Calculated properties

r2SCAN+U predicts that Cu3NiO6 (space group P1) has a conventional cell volume (10 atoms) of 94.40 Å³.
PBEsol predicts that MnCoPt (space group P3m1) has a conventional cell volume of 37.98 Å³ and a number of atoms in the cell of 3.
r2SCAN gives UIr2Ge2 (space group I4/mmm) (remark: not the ground state) a conventional cell volume (Z = 2) of 177.9 Å³ and a volume per atom of 17.79 Å³.
SevenNet-l3i5 (machine-learned potential) gives Co2Mn3Ni (space group #123) a conventional cell volume of 72.68 Å³ and a number of atoms in the cell of 6.
PBEsol gives Cu3Pd (space group #139) a conventional cell volume of 97.63 Å³, a number of formula units Z of 2 and a volume per atom of 12.20 Å³.
MACE-MPA-0 (machine-learned potential) gives B2Sc3N5 (space group R3m) a conventional cell volume (hexagonal axes, 30 atoms) of 333.9 Å³ and a volume per atom of 11.13 Å³.
vdW-DF3-opt2 gives bixbyite La2O3 a conventional cell volume of 1457 Å³ and a number of formula units Z of 16.
r2SCAN0 gives IrPSi (space group #31) a conventional cell volume of 89.20 Å³ and a number of atoms in the cell of 6.
LDA gives face-centered cubic Ti a conventional cell volume (4 atoms) of 64.18 Å³ and a volume per atom of 16.05 Å³.
r2SCAN predicts that AlSiY2 (space group #38) has a conventional cell volume of 187.7 Å³, a number of formula units Z of 2 and a volume per atom of 23.46 Å³.
r2SCAN gives AgCu8In6Pd5Sn4 (space group #6) a conventional cell volume (Z = 1) of 455.1 Å³.
rVV10 predicts that Te2Zr (space group #166) has a conventional cell volume (hexagonal axes) of 291.5 Å³ and a number of atoms in the cell of 9.
r2SCAN predicts that AlPO4 (space group Fd-3m) has a conventional cell volume (48 atoms) of 446.9 Å³.
r2SCAN predicts that Ag2AlInSe4 (space group #5) has a conventional cell volume of 420.5 Å³ and a number of atoms in the cell of 16.
PET-OMat-S (machine-learned potential) predicts that Al2STe (space group #123) has a conventional cell volume of 87.23 Å³, a number of formula units Z of 1 and a volume per atom of 21.81 Å³.
PET-MAD-S 1.6 (machine-learned potential) predicts that Mg2PdPt (space group #139) (remark: doubtful: it relaxed to a cell whose proportions differ from the given one's by over 8%) has a conventional cell volume of 124.7 Å³, a number of atoms in the cell of 8 and a volume per atom of 15.59 Å³.
SCAN gives zinc-blende BP (space group F-43m) a conventional cell volume (8 atoms) of 92.43 Å³.
r2SCAN+rVV10 gives S7Sn3TeTi (space group #156) a conventional cell volume (12 atoms) of 279.0 Å³ and a volume per atom of 23.25 Å³.
r2SCAN gives InMgNi (space group #11) a conventional cell volume of 113.6 Å³ and a number of atoms in the cell of 6.
r2SCAN predicts that Ag5Mg2Sn (space group #139) has a conventional cell volume of 295.2 Å³ and a number of atoms in the cell of 16.
r2SCAN gives K2SrZn2O4 (space group C2/m) a conventional cell volume (18 atoms) of 303.3 Å³.
r2SCAN predicts that Al7Sb5As2 (space group R3m) has a conventional cell volume (hexagonal axes) of 1159 Å³ and a number of formula units Z of 3.
PBEsol gives TaNbP2 (space group P3m1) a conventional cell volume of 188.8 Å³ and a number of formula units Z of 3.
PET-OMat-S (machine-learned potential) gives In4PSb2As (space group Pm) a conventional cell volume of 256.2 Å³, a number of formula units Z of 1 and a volume per atom of 32.02 Å³.
r2SCAN gives CaP (space group P-6m2) a conventional cell volume of 97.36 Å³ and a number of formula units Z of 2.
SevenNet-0+D3(BJ) (machine-learned potential) predicts that CdMgS3TeZn2 (space group #8) has a conventional cell volume (16 atoms) of 377.4 Å³.
r2SCAN predicts that garnet-type Cd3Ge3O12Sc2 has a conventional cell volume (Z = 8) of 1941 Å³.
PBEsol gives Ag5Mg3 (space group #21) a conventional cell volume (16 atoms) of 277.0 Å³.
r2SCAN predicts that B3Nb2S (space group #164) has a conventional cell volume (12 atoms) of 142.2 Å³.
r2SCAN predicts that NaPt8Si6 (space group #123) has a conventional cell volume (15 atoms) of 253.4 Å³.
PBEsol+D3(BJ)-ATM gives F6MgSn (space group #225) a conventional cell volume of 490.3 Å³ and a number of formula units Z of 4.
r2SCAN predicts that AsInSeZn (space group #160) has a conventional cell volume (hexagonal axes) of 310.1 Å³ and a number of atoms in the cell of 12.